DFT results

| Formula | Symmetry | Theory | Bulk modulus K [GPa] |
|---|---|---|---|
| La3Mg | P4/mmm | r2SCAN | 27 |
| Zr₂NiRh | Amm2 | r2SCAN | 158 |
| CaLaAg₃ | Cmcm | r2SCAN | 49 |
| Ni₂Ir₂Pt | I4/mmm | r2SCAN | 270 |
| Sr₂P | Fd3̄m | r2SCAN | 20 |
| Y7Al2Te2 | Imm2 | r2SCAN | 58 |
| VMo₃Ga₂C₂ | P3m1 | r2SCAN | 197 |
| Ni₅SnS₂ | I4/mmm | r2SCAN+rVV10 | 64 |
| Nb₂C | Pbcn | r2SCAN | 248 |
| Sc₂CoSn₂ | I4₁/amd | r2SCAN | 89 |
| Y₆Mg₅Au | Cmmm | r2SCAN | 49 |
| UTi₃Tc₄ | Pmmm | r2SCAN | 204 |
| Na₂CdSe₂ | P3m1 | PET-OMAD-S (machine-learned potential) | 28 |
| CdSc2O4 | Fd-3m | MACE-MPA-0+D3(BJ) (machine-learned potential) | 144 |
| Sc₂Zr₃Pt₃ | P6₃/mcm | r2SCAN | 136 |
| cubic KY₃F₁₀ | - | r2SCAN | 94 |